DFT results

formula; space group; theory; density [g/cm³]; mean distance to the nearest neighbour [Å]; lattice constant a [Å]; lattice constant b [Å]; lattice constant c [Å]; β of the conventional cell [°]
Br1 Cl1 I4; C2; rVV10; 4.488; 2.749; 26.16; 5.021; 7.049; 95.35